First-principles data

r2SCAN gives Ca1 Cu5 Ge2 in Immm a modulus of rigidity of 36.1 GPa, a Young's modulus of 96.7 GPa, a Poisson's ratio of 0.34, a density ρ of 6.79 g cm⁻³, a bulk modulus of elasticity of 98.7 GPa and a Ranganathan–Ostoja-Starzewski anisotropy index of 1.5.
r2SCAN gives Au1 Ge1 Nd1 in P63mc a modulus of rigidity of 44.5 GPa, a Young's modulus of 115 GPa, a Poisson's ratio of 0.29, a density ρ of 10.1 g cm⁻³, a bulk modulus of elasticity of 85.7 GPa and a Ranganathan–Ostoja-Starzewski anisotropy index of 0.61.
r2SCAN gives ZnInAlS4 in I-4 a modulus of rigidity of 24.8 GPa, a Young's modulus of 62.7 GPa, a Poisson's ratio of 0.27, a density ρ of 3.50 g cm⁻³, a bulk modulus of elasticity of 44.8 GPa and a Ranganathan–Ostoja-Starzewski anisotropy index of 1.2.
r2SCAN predicts that Ge1 Pd6 Sb2 in P-62m has a modulus of rigidity of 24.7 GPa, a Young's modulus of 69.9 GPa, a Poisson's ratio of 0.42, a density ρ of 10.5 g cm⁻³, a bulk modulus of elasticity of 136 GPa and a Ranganathan–Ostoja-Starzewski anisotropy index of 0.76.
r2SCAN gives Li3Sc5Te8 in R-3m a modulus of rigidity of 31 GPa and a Young's modulus of 76 GPa.
r2SCAN predicts that B2 Ir1 Rh1 Sr1 in I-4m2 has a modulus of rigidity of 70.8 GPa, a Young's modulus of 174 GPa, a Poisson's ratio of 0.23, a density ρ of 8.30 g cm⁻³, a bulk modulus of elasticity of 93.2 GPa and a Ranganathan–Ostoja-Starzewski anisotropy index of 2.3.
r2SCAN gives Co1 Y5 Zn4 in P4/mmm a modulus of rigidity of 38.7 GPa, a Young's modulus of 97.5 GPa, a Poisson's ratio of 0.26, a density ρ of 5.76 g cm⁻³, a bulk modulus of elasticity of 67.0 GPa and a Ranganathan–Ostoja-Starzewski anisotropy index of 0.35.
r2SCAN+rVV10 gives Sb1 Te4 Y5 in I4/mmm a modulus of rigidity of 27.8 GPa, a Young's modulus of 73.1 GPa, a Poisson's ratio of 0.31, a density ρ of 6.13 g cm⁻³, a bulk modulus of elasticity of 63.1 GPa and a Ranganathan–Ostoja-Starzewski anisotropy index of 2.0.
r2SCAN gives Ga2 Mg1 Ni1 Rh4 in P4/mmm a modulus of rigidity of 98.9 GPa, a Young's modulus of 254 GPa, a Poisson's ratio of 0.28, a density ρ of 9.81 g cm⁻³, a bulk modulus of elasticity of 196 GPa and a Ranganathan–Ostoja-Starzewski anisotropy index of 0.20.
r2SCAN gives Cr1 Se8 Ti4 in C2/m a modulus of rigidity of 36.6 GPa, a Young's modulus of 88.2 GPa, a Poisson's ratio of 0.21, a density ρ of 5.31 g cm⁻³, a bulk modulus of elasticity of 47.6 GPa and a Ranganathan–Ostoja-Starzewski anisotropy index of 0.55.
r2SCAN gives Se6 Ti3 V1 in R-3 a modulus of rigidity of 45.0 GPa, a Young's modulus of 107 GPa, a Poisson's ratio of 0.19, a density ρ of 5.39 g cm⁻³, a bulk modulus of elasticity of 56.5 GPa and a Ranganathan–Ostoja-Starzewski anisotropy index of 0.17.
r2SCAN+rVV10 gives Al5 Sb3 Te3 in Pmm2 a modulus of rigidity of 23 GPa and a Young's modulus of 59 GPa.
r2SCAN predicts that Au1 F6 Mg1 in R-3 has a modulus of rigidity of 25.3 GPa, a Young's modulus of 60.9 GPa, a Poisson's ratio of 0.20, a density ρ of 5.48 g cm⁻³, a bulk modulus of elasticity of 31.4 GPa and a Ranganathan–Ostoja-Starzewski anisotropy index of 3.3.
r2SCAN+rVV10 predicts that S4 Sr1 Y2 in Cmcm has a modulus of rigidity of 35.4 GPa, a Young's modulus of 90.8 GPa, a Poisson's ratio of 0.28, a density ρ of 3.81 g cm⁻³, a bulk modulus of elasticity of 69.1 GPa and a Ranganathan–Ostoja-Starzewski anisotropy index of 0.38. Experiment gives S4 Sr1 Y2 (Th3P4 type, I-43d) a density of 4.2 g/cm³ (pycnometer).
r2SCAN+rVV10 predicts that Cd1 Dy2 Te4 in Fd-3m has a modulus of rigidity of 14 GPa and a Young's modulus of 39 GPa.
r2SCAN gives B2 Co1 Mn1 in Amm2 a modulus of rigidity of 164 GPa, a Young's modulus of 400 GPa, a Poisson's ratio of 0.22, a density ρ of 6.82 g cm⁻³, a bulk modulus of elasticity of 233 GPa and a Ranganathan–Ostoja-Starzewski anisotropy index of 0.07.
r2SCAN predicts that ZrTiCo4 in F-43m has a modulus of rigidity of 75.5 GPa, a Young's modulus of 197 GPa, a Poisson's ratio of 0.31, a density ρ of 7.83 g cm⁻³, a bulk modulus of elasticity of 170 GPa and a Ranganathan–Ostoja-Starzewski anisotropy index of 0.27.
r2SCAN gives Zr6CoAl2 in P-62m a modulus of rigidity of 57.8 GPa, a Young's modulus of 148 GPa, a Poisson's ratio of 0.28, a density ρ of 6.04 g cm⁻³, a bulk modulus of elasticity of 110 GPa and a Ranganathan–Ostoja-Starzewski anisotropy index of 0.00. In the lab, it shows a density of 6.08 g/cm³ (β1-K2UF6 type, X-ray density, X-ray powder diffraction).
r2SCAN gives Ir6 La4 O19 in I23 a modulus of rigidity of 63 GPa and a Young's modulus of 164 GPa.
r2SCAN predicts that Lu2NiP2 in P63/mmc has a modulus of rigidity of 67 GPa and a Young's modulus of 169 GPa.
r2SCAN gives B1 Pt2 Sr1 in P6222 a modulus of rigidity of 41.6 GPa, a Young's modulus of 112 GPa, a Poisson's ratio of 0.35, a density ρ of 11.6 g cm⁻³, a bulk modulus of elasticity of 123 GPa and a Ranganathan–Ostoja-Starzewski anisotropy index of 0.12.
r2SCAN predicts that B4 Ni2 Sc1 in Immm has a modulus of rigidity of 148 GPa, a Young's modulus of 364 GPa, a Poisson's ratio of 0.23, a density ρ of 5.56 g cm⁻³, a bulk modulus of elasticity of 219 GPa and a Ranganathan–Ostoja-Starzewski anisotropy index of 0.19.
r2SCAN predicts that Ni3 Pt1 Si4 in Pm has a modulus of rigidity of 91.9 GPa, a Young's modulus of 236 GPa, a Poisson's ratio of 0.29, a density ρ of 7.89 g cm⁻³, a bulk modulus of elasticity of 183 GPa and a Ranganathan–Ostoja-Starzewski anisotropy index of 0.74.
r2SCAN predicts that Sc1 Zr4 in Imma has a modulus of rigidity of 45.3 GPa, a Young's modulus of 116 GPa, a Poisson's ratio of 0.27, a density ρ of 5.82 g cm⁻³, a bulk modulus of elasticity of 85.4 GPa and a Ranganathan–Ostoja-Starzewski anisotropy index of 0.61.